DFT-HSE06 run on ZrIn3Sc3Se8 (R-3m), point defect F_Se, site 6c at 0 0 0.23 finished: donor level (0/+) above E_v = 0.28 eV, donor level (0/+) below E_c = 0.01 eV
r2SCAN with HSE06 band edges run on Cu6Zn3Sn3Se4S8 (Cm), F on Se's site, site 2a at 0.22 0 0.42 (remark: further charges may be stable) finished: transition level (-/+) above E_v = 0.69 eV, transition level (-/+) below E_c = 0.24 eV
DFT-HSE06 run on GaMgAgSe3 (Cm), point defect F_Se, site 2a at 0.5 0 0.72 finished: transition level (-/+) above E_v = 1.17 eV, transition level (-/+) below E_c = 0.13 eV
DD-RSH-CAM run on Al4CaS7 (Pmn2_1), point defect Si_Al, site 4b at 0.12 0.65 0.22 finished: transition level (-/+) above E_v = 3.94 eV, transition level (-/+) below E_c = 1.56 eV
DFT-HSE06 run on Mg3Cs4H10 (Cmce), point defect Cu_i (remark: further charges may be stable) finished: acceptor level (-/0) above E_v = 3.54 eV, acceptor level (-/0) below E_c = 0.72 eV
PBE0 run on quartz (silica) (P3_221), (V_Si–Li_i) defect complex (remark: the atom fills the vacancy; v_Si–Li_i(-3) may not be converged) finished: triple acceptor level (3-/2-) above E_v = 5.20 eV
r2SCAN+rVV10 with HSE06 band edges run on Sc2CdSe4 (Fd-3m), point defect Sm_Cd (remark: 4f levels left out) finished: donor level (0/+) above E_v = 1.34 eV, donor level (0/+) below E_c = 0.01 eV
DFT-HSE06 run on chalcopyrite InAlAs2 (I-42d), interstitial Al finished: triple donor level (2+/3+) above E_v = 0.73 eV, triple donor level (2+/3+) below E_c = 0.91 eV, donor level (0/+) above E_v = 1.64 eV, donor level (0/+) below E_c = 0.00 eV
r2SCAN+rVV10 with HSE06 band edges run on gallium antimonide, point defect Te_Sb (remark: further charges may be stable) finished: donor level (0/+) above E_v = 0.87 eV, donor level (0/+) below E_c = 0.00 eV
DD-RSH-CAM run on scheelite calcium tungstate, point defect Ca_W (remark: further charges may be stable) finished: acceptor level (-/0) above E_v = 3.16 eV, acceptor level (-/0) below E_c = 4.18 eV, double acceptor level (2-/-) above E_v = 3.87 eV, double acceptor level (2-/-) below E_c = 3.47 eV, transition level (4-/2-) above E_v = 3.98 eV, transition level (4-/2-) below E_c = 3.36 eV
DFT-HSE06 run on BiAgCa (P6_3mc), point defect Pm_Ca (remark: 4f levels left out) finished: donor level (0/+) above E_v = 0.13 eV, donor level (0/+) below E_c = 0.00 eV
r2SCAN with HSE06 band edges run on ilmenite magnesium metastannate, point defect H_i (remark: further charges may be stable) finished: transition level (-/+) above E_v = 4.38 eV, transition level (-/+) below E_c = 0.13 eV